DFT results

compound, symmetry, case, method, remark, result
a-O45.45Si36.36N18.18, -, "Si-site Cu (Cu_Si), site-averaged", DFT-HSE06, this method missed its lab check in oxides; a learned potential made the glass; HSE06 spreads holes too much in silica, "vertical (Franck–Condon) -1 → -2 transition level above the VBM 3.63 eV; vertical transition level (-1 → -2), depth below the conduction band minimum 1.85 eV; vertical (Franck–Condon) -2 → -1 transition level above the VBM 1.47 eV; vertical transition level (-2 → -1), depth below the conduction band minimum 3.95 eV"
cubic NbMoRuIr, F-43m, -, DFT-r2SCAN, -, total magnetic moment per atom 0.4 Bohr magnetons per atom
tetragonal Zn3P2S8, P-4n2, "Zn-site Li (Li_Zn), Wyckoff position 2a (0, 0, 0)", r2SCAN with HSE06 band edges, further charges may be stable, E(−/0) - E_VBM 0.64 eV; E_CBM - E(−/0) 2.82 eV
tetragonal Zr2HgAl, P4/mmm, -, TM, -, D(E) averaged from about 0.2 eV below to about 0.2 eV above E_F 0.753 states/eV per atom; ⟨v_F⟩ 3.858 10⁵ m/s
triclinic C8HS, P1, -, DFT-HSE06, -, calculated band gap 0.1 eV
trigonal AcPdPt2Ga2, P-3m1, -, DFT-r2SCAN, -, actinium electric field gradient (V_zz) -29.2 ×10²¹ V/m²; Ac quadrupolar asymmetry parameter η_Q 0.00; Pd quadrupolar asymmetry parameter η_Q 0.00
tetragonal Mg2Rh5ZnB2, P4/mbm, -, DFT-r2SCAN, -, "ħω_p (intraband, unscreened) 4.82 eV; smallest eigenvalue of the unscreened plasma frequency tensor 3.45 eV; lowest bulk plasmon energy 17.15 eV; −ε_1/ε_2 at 633 nm 0.07; α_s (opaque sample) 41 %; light transmittance τ_v of a 10 nm layer 30 %"
orthorhombic La3Pd2Pt2Ge4, Immm, -, DFT-r2SCAN, -, N(E_F) 0.63 per eV per atom